First-principles data

Formula & Space group & Case & Functional & Result & experiment \\
\hline
Sc-Mn-Bi compound Sc$_{6}$Mn$_{2}$Bi & Immm & - & r2SCAN meta-GGA & largest on-site spin moment (sphere-integrated) 3.16 μ_B & - \\
Ti2Ir & I4/mmm & (101) surface, ending in Ti over Ir & r2SCAN meta-GGA & E$_{vac}$ − E$_{F}$ 3.27 eV & - \\
Nb-Fe-Sn compound NbFe$_{4}$Sn & F$\bar{4}$3m & - & r²SCAN + SOC & orbital magnetic moment of niobium with spins along the a axis -0.022 μ_B; orbital magnetic moment of iron with spins along the a axis 0.048 μ_B & - \\
ZnIn4Ga5 & C2 & - & r2SCAN meta-GGA & Ga 4s PDOS per atom integrated over occupied states 1.2; Ga 4s-band center vs. E$_{F}$ (occupied states) -5.86 eV; Ga 4p PDOS per atom integrated over occupied states 2.1; Ga 4p-band center vs. E$_{F}$ (occupied states) -3.65 eV & - \\
hR24-WB$_{3}$ & - & - & r2SCAN meta-GGA & Re(ε) at 633 nm 13; dielectric loss factor ε″ at 633 nm wavelength 12 & - \\
CdO & Fm-3m & - & vdW-DF2 & TO(Γ) frequency 210 1/cm & zone-centre TO phonon 270 cm⁻¹ (cubic) \\
V-Sn compound V$_{2}$Sn & I4/mmm & 6 GPa & r2SCAN meta-GGA & softest optical mode frequency at q = 0 (negative if unstable) 195.4 1/cm & - \\
Nb2NiBi & P21/m & - & r2SCAN meta-GGA & bulk modulus B 142 GPa & - \\